Computed values

| Compound | Symmetry | Theory | Result |
|---|---|---|---|
| ZrW2MoSi4 | C2/m | PBEsol+DMFT | γ 9.768 mJ/(mol K²) |
| LaNiGa2 | Cmcm, no. 63 | r2SCAN | convex hull distance ΔE_hull 27 meV per atom; atomization energy per atom 4.21 eV/atom; total density of states (TDOS) at EF 0.50 per eV per atom; γ_bare 4.68 mJ/(mol K²); crystal density 7.26 g cm⁻³ |
| Zr6NiSe2 | P-62m, no. 189 | PBEsol+DMFT | γ 12.384 mJ/(mol K²) |
| HfAg2Zn | Fm-3m, no. 225 | r2SCAN | convex hull distance ΔE_hull 126 meV per atom; atomization energy per atom 3.40 eV/atom; total density of states (TDOS) at EF 0.35 per eV per atom; γ_bare 3.28 mJ/(mol K²); crystal density 11.04 g cm⁻³; formation energy with SOC -0.009 eV/atom |
| MnRe2O8 | C2/m | r2SCAN+U+rVV10 | S_vib(50 K) 36 J/(mol K); S_vib(100 K) 94 J/(mol K); S_vib(200 K) 191 J/(mol K); S_vib(298 K) 266 J/(mol K); S_vib(600 K) 424 J/(mol K); S_vib(1000 K) 554 J/(mol K) |
| Ti6GaGe | P-6m2, no. 187 | r2SCAN | convex hull distance ΔE_hull 28 meV per atom; atomization energy per atom 4.75 eV/atom; total density of states (TDOS) at EF 0.56 per eV per atom; γ_bare 10.56 mJ/(mol K²); crystal density 5.56 g cm⁻³ |
| ordered Ta0.8Nb0.2Ru | P4/mmm, no. 123 | r2SCAN | convex hull distance ΔE_hull 60 meV per atom; atomization energy per atom 7.32 eV/atom; total density of states (TDOS) at EF 0.75 per eV per atom; γ_bare 3.54 mJ/(mol K²); crystal density 13.88 g cm⁻³; formation energy with SOC -0.354 eV/atom |
| InAl5N6 | R3, no. 146 | r2SCAN | frequency of the lowest Γ-point optical mode (negative values denote imaginary frequencies) 159.8 cm^-1; average linear thermal expansion coefficient at 300 K 3.079 10⁻⁶/K; average Grüneisen parameter at 300 K 0.777; Cp(300 K) 189.6 J/(mol K); absolute entropy at 298.15 K 141.0 J/(mol K) |
| Ba3Sr3Ag2Zn | Amm2, no. 38 | r2SCAN | convex hull distance ΔE_hull 91 meV per atom; atomization energy per atom 2.17 eV/atom; total density of states (TDOS) at EF 0.83 per eV per atom; γ_bare 17.64 mJ/(mol K²); crystal density 4.38 g cm⁻³ |
| RhZnGa | Pmmm | r2SCAN | convex hull distance ΔE_hull 28 meV per atom; atomization energy per atom 3.76 eV/atom; total density of states (TDOS) at EF 0.27 per eV per atom; γ_bare 1.92 mJ/(mol K²); crystal density 7.91 g cm⁻³ |
| La4AsTe3 | Cmmm, no. 65 | r2SCAN+rVV10 | convex hull distance ΔE_hull 3 meV per atom; atomization energy per atom 5.31 eV/atom; total density of states (TDOS) at EF 0.51 per eV per atom; γ_bare 9.60 mJ/(mol K²); crystal density 6.43 g cm⁻³; formation energy with SOC -1.869 eV/atom |
| Y8Co | P-62m, no. 189 | r2SCAN | convex hull distance ΔE_hull 57 meV per atom; atomization energy per atom 4.16 eV/atom; total density of states (TDOS) at EF 0.68 per eV per atom; γ_bare 14.40 mJ/(mol K²); crystal density 4.71 g cm⁻³ |
| TaRh2Zn | I4/mmm, no. 139 | r2SCAN | convex hull distance ΔE_hull 0.0 meV per atom; atomization energy per atom 5.73 eV/atom; total density of states (TDOS) at EF 0.28 per eV per atom; γ_bare 2.68 mJ/(mol K²); crystal density 12.94 g cm⁻³; formation energy with SOC -0.655 eV/atom |
| SrCoN3 | Cmcm | r2SCAN | convex hull distance ΔE_hull 25 meV per atom; atomization energy per atom 4.55 eV/atom; total density of states (TDOS) at EF 0.17 per eV per atom; γ_bare 2.00 mJ/(mol K²); crystal density 4.65 g cm⁻³ |
| Fe5Si | P-62m, no. 189 | PBEsol+DMFT | γ 56.136 mJ/(mol K²) |
| NbW | P4/nmm, no. 129 | PBEsol+DMFT | γ 2.832 mJ/(mol K²) |